DFT results

crystal  space group  system  theory  result
Na3LiHf2Se6  C2/m, No. 12  -  HSE06  calculated E_gap 2.25 eV
stillwellite-type barium borophosphate  -  calculated at 600 K  r2SCAN  median free path ℓ of the phonons that carry heat 2.8 nm; median group velocity of heat-carrying phonons 3.0 km/s; median τ_ph (heat carriers) 1.4 ps
GaSnO2  R-3m, No. 166  -  r2SCAN  450 nm reflectance 64 %; 550 nm reflectance 69 %; 633 nm reflectance 69 %; 650 nm reflectance 69 %
SrGeTe2  R-3m  -  r2SCAN  hole conductivity effective mass (directional harmonic mean) 0.556 m₀
BiSb2Se4  Cmcm, No. 63  -  r2SCAN+rVV10  bismuth 6s density of states at the Fermi energy per eV per bismuth atom 0.010; bismuth 6p density of states at the Fermi energy per eV per bismuth atom 1.05; antimony 5s density of states at the Fermi energy per eV per antimony atom 0.024; antimony 5p density of states at the Fermi energy per eV per antimony atom 0.59; selenium 4p density of states at the Fermi energy per eV per selenium atom 0.16
sodium scandium diphosphate  P21/c, No. 14  -  r2SCAN  energy above the hull (EAH) 0.0 meV atom⁻¹; E_coh 5.73 eV atom⁻¹; calculated density 2.84 g/cm³
vanadium sesquioxide  P-1, No. 2  calculated at 300 K  r2SCAN+U  cubic anharmonic force as a percentage of the harmonic force at classical thermal displacements 15; percentage share of four-phonon interactions in the scattering of heat-conducting phonons 3; coherences' conductivity κ_C as a percentage of total lattice thermal conductivity 2
Sc2NiAl8  P4/mmm  (100) surface, ending in Sc2NiAl3 over 5 Al  r2SCAN  electron work function 4.00 eV